{"compound": "Ba2Sr4Bi3O2", "space_group": "I4/mmm", "method": "r²SCAN+rVV10", "principal EFG component Vzz at the Ba site [×10²¹ V/m²]": -9.77, "asymmetry parameter of the electric field gradient at Ba": 0.00, "modulus of the barium nuclear quadrupole coupling e²Qq/h [MHz]": 55.8, "max. NQR freq. (Ba) [MHz]": 27.9, "principal EFG component Vzz at the Sr site [×10²¹ V/m²]": -8.08, "asymmetry parameter of the electric field gradient at Sr": 0.33}
{"compound": "Cr3Si-type Mo3Sn", "system": "-3% (001) biaxial strain", "method": "CHGNet 0.3.0 (machine-learned potential)", "strain energy [meV atom⁻¹]": 24.53, "mean biaxial stress (tension positive) [GPa]": -8.284}
{"compound": "hexagonal Sc2SbTe", "space_group": "#194", "method": "r2SCAN meta-GGA", "bulk modulus K [GPa]": 69}
{"compound": "tetragonal HfZr2Ag", "space_group": "#123", "system": "-1% (110) biaxial strain", "method": "DFT (PBEsol)", "mean atomic volume [Å³/atom]": 20}
{"compound": "tetragonal CaTi2Bi2O", "space_group": "#123", "method": "r2SCAN meta-GGA", "formation energy per atom [eV/atom]": -1.3}
{"compound": "rock-salt SrPo", "system": "T = 600 K", "method": "r²SCAN+rVV10", "50% thermal conductivity accumulation frequency [cm⁻¹]": 43, "90% thermal conductivity accumulation frequency [cm⁻¹]": 65}
{"compound": "(11-20) hexagonal IrB surface", "space_group": "#187", "system": "7.5 Å thin film", "method": "SOGGA", "γ_surf [J m-2]": 2.8}
{"compound": "trigonal Mg2Ga2S5", "space_group": "#164", "system": "n-type carriers", "method": "r²SCAN+SOC", "Seebeck coefficient at 300 K and a carrier concentration of 1e+18 cm⁻³ [μV/K]": -322, "Seebeck coefficient at 300 K and a carrier concentration of 1e+19 cm⁻³ [μV/K]": -144, "Seebeck coefficient at 300 K and a carrier concentration of 1e+20 cm⁻³ [μV/K]": -40}
{"compound": "AgCoTeO6", "space_group": "Cc", "method": "r²SCAN+U", "mean Bader effective charge QB of Ag [e]": 1.18, "mean Bader effective charge QB of Co [e]": 1.68, "mean Bader effective charge QB of Te [e]": 3.38, "mean Bader effective charge QB of O [e]": -1.04}
{"compound": "orthorhombic Ca3ScTe4", "space_group": "#65", "method": "HSE06 hybrid DFT", "largest unsigned sphere-projected magnetic moment among scandium sites [μ_B]": 0.13}
{"compound": "cubic HfZr6Zn", "space_group": "#200", "method": "r2SCAN meta-GGA", "Hf 5d projected DOS at the Fermi level (states/eV per Hf atom)": 1.33, "Zr 4d projected DOS at the Fermi level (states/eV per Zr atom)": 1.33, "Zn 3d projected DOS at the Fermi level (states/eV per Zn atom)": 0.014}
{"compound": "orthorhombic Cs4TiSiAs4", "space_group": "#23", "system": "temperature: 900, bands: hse06, carriers: holes, doping: 19", "method": "perturbation theory (r²SCAN)", "electronic relative permittivity εel provided to AMSET": 5.9}
{"compound": "Co2GaGe", "space_group": "P4/mmm", "method": "r2SCAN meta-GGA", "logarithmic volume derivative of the magnetic moment": 1.13, "modulus of hydrostatic compression [GPa]": 181}
{"compound": "tetragonal ordered AlAs0.5Sb0.5", "space_group": "#129", "method": "PET-OMat-S (machine-learned potential)", "softest optical mode frequency at q = 0 (negative if unstable) [cm⁻¹]": 40.79}
{"compound": "monoclinic Cs2LiVI6", "space_group": "#12", "method": "r²SCAN+U+rVV10", "energy separation to the next valence band of the same spin [eV]": 0.12}
{"compound": "ZrNi4Sn", "space_group": "F-43m", "method": "HSE06 hybrid DFT", "remark": "doubtful: it includes the strain energy of another functional's geometry", "formation energy per atom [eV/atom]": -0.3}
{"compound": "TeSe2", "space_group": "P21/c", "method": "HSE06 hybrid DFT", "calculated band gap Eg [eV]": 1.4}
{"compound": "CuPt-ordered GaAs0.5P0.5", "method": "HSE06+D3, of the electrons alone, at long wavelengths", "optical birefringence": 0.001, "refractive index (RI)": 3.091}
{"compound": "tetragonal PbGeSi4N8", "space_group": "#82", "system": "strained +3% in shear between [100] and [001]", "method": "HSE06 hybrid DFT", "me* [m_0]": 0.43}
{"compound": "orthorhombic RaMg2S3", "space_group": "#71", "method": "PET-MAD-S 1.6 (machine-learned potential)", "mean atomic volume [Å³/atom]": 24}
{"compound": "tetragonal Rb2AuF5", "space_group": "#123", "method": "DFT (PBEsol)", "remark": "doubtful", "harmonic mean of the directional hole effective masses [m_0]": 1.085}
{"compound": "ScZrRhPd", "space_group": "F-43m", "method": "r2SCAN meta-GGA", "mean atomic volume [Å³/atom]": 18}
{"compound": "trigonal Nb6CN2", "space_group": "#162", "method": "r²SCAN+SOC", "formation energy per atom [eV/atom]": -0.9}
{"compound": "rhombohedral Zr2AuAl3", "space_group": "#166", "method": "MS2", "R(589 nm) [%]": 52.19, "refractive index at 589 nm": 3.329, "extinction coefficient at 589 nm": 3.019, "refractive index at 193 nm": 1.211, "extinction coefficient at 193 nm": 2.587}
{"compound": "Ag5AuZn2", "space_group": "Pbam", "method": "r2SCAN meta-GGA", "400–700 nm absorption cross section per volume of a sphere in water in the small-particle limit [μm²/μm³]": 27, "700–1350 nm absorption cross section per volume of a sphere in water in the small-particle limit [μm²/μm³]": 0.87}
{"compound": "monoclinic TiV2WSi8", "space_group": "#3", "system": "neutral Si vacancy defect (site 1 of 8), 36-atom simulation cell, with respect to the elemental phases", "method": "r2SCAN meta-GGA", "ΔEf [eV]": 1.5}
{"compound": "AuGa2–InAlAs2(001) interface", "method": "r²SCAN with HSE06 band edges", "remark": "this method failed a lab check: a barrier's change between two contacts on one III–V crystal; this method failed a lab check: a barrier's change between two nitrides or other such compounds on Si or Ge", "Schottky barrier height for electrons [eV]": 0.69, "Schottky barrier height for holes [eV]": 0.67}
{"compound": "monoclinic NaBi(SO4)2", "space_group": "#11", "method": "r2SCAN meta-GGA", "modulus of the bismuth nuclear quadrupole coupling e²Qq/h [MHz]": 97.5, "max. NQR freq. (Bi) [MHz]": 14.9}
{"compound": "modified spinel Zn2SiO4", "system": "Co atom occupying a Zn lattice site (site 2 of 3), 1 out of 8", "method": "HSE06 hybrid DFT", "calculated widest gap in the density of states around EF [eV]": 4.012, "calculated HOMO-LUMO gap [eV]": 4.012, "total spin moment per cell [μ_B]": 3, "maximum local spin moment [μ_B]": 2.724, "experiment": "undoped Zn2SiO4 (willemite, R-3): band gap 5.4 eV"}
{"compound": "tetragonal YRu4Sn6", "space_group": "#121", "method": "r2SCAN meta-GGA", "rms Fermi velocity [×10⁶ m/s]": 0.17, "logarithmic average phonon frequency ω_log [meV]": 13, "Allen–Dynes root-mean-square phonon frequency ω2 [meV]": 16, "Eliashberg function moment 2∫ω α²F(ω) dω [meV²]": 120, "phonon energy ħω where cumulative λ(ω) reaches λ/2 [meV]": 13, "highest phonon energy ħω_max [meV]": 34}
{"compound": "orthorhombic Y4C5", "space_group": "#55", "system": "dilute O atom occupying a C lattice site", "method": "r2SCAN meta-GGA", "remark": "with a chemical potential of -0.58 eV for the replaced atom", "solution enthalpy referenced to the pure solute element [eV]": -5.60}
{"compound": "tetragonal Li2PrTbO2Se2", "space_group": "#99", "method": "r2SCAN meta-GGA", "minimum terbium–oxygen bond distance d_min [Å]": 2.26, "minimum praseodymium–oxygen bond distance d_min [Å]": 2.35, "minimum lithium–selenium bond distance d_min [Å]": 2.52}